Simulation summary

With r²SCAN with HSE06 band edges, we obtain for a vacancy on the O sublattice (V_O) in CaCl2-type PtO₂ (assuming phase equilibrium with the bulk decomposition products) (remark: further charges may be stable) a formation energy with Fermi level in mid gap of 1.93 eV. With DFT-r2SCAN, we obtain for monoclinic BaPd₂In₂ [C2/m, #12] an electrons per atom (filled shells, In 5p) of 2.2 and a band centre from the Fermi level (filled shells, In 5p) of -2.33 eV. Calculations on the random-alloy phase of Co₁.₅Cu₀.₅MnSn [Fm-3m, #225] with DFT-r2SCAN yield a mixing energy of -5.4 meV/atom, an interaction parameter of -0.057 eV per shared site, a net spin moment of 1.37 μB/atom, a density of 8.88 g/cm³ and a volume above Vegard's law of 1.1 %. Calculations on rhombohedral SrIrPd₂Ga₄ [R-3m, #166] with DFT-r2SCAN yield a permittivity at 633 nm (ε1) of -1.0 and a permittivity at 633 nm (ε2) of 12.